Calculated properties

Formula, Symmetry, Functional, Remark, Enthalpy of mixing ΔH_mix from the P-3m1 end members Fr₃HCl₂ and Fr₃HBr₂ [meV atom⁻¹]
monoclinic Fr₃HBrCl, "C2/m, No. 12", r2SCAN+D3(BJ)-ATM, doubtful: it includes the strain energy of another functional's geometry, 2.829